tetragonal LiMgAlF6 (space group #102) | DFT-r2SCAN | shear modulus 53.4 GPa | Young's modulus 134 GPa
tetragonal WMo2N2 (space group #139) | DFT-PBE | shear modulus 138 GPa | Young's modulus 363 GPa
KZnBi (space group P63/mmc) | DFT-r2SCAN | shear modulus 16 GPa | Young's modulus 40 GPa
orthorhombic Na2PdC2 (space group #58) | DFT-r2SCAN | shear modulus 22 GPa | Young's modulus 56 GPa